formula, symmetry, functional, result
Sm3CuGeS7, "P63, #173", r2SCAN, cell volume (24 atoms) 510.2 Å³; volume per atom 21.26 Å³
OsPdPt7Pb, I4/mmm, r2SCAN, cell volume 632.8 Å³; number of atoms in the cell 40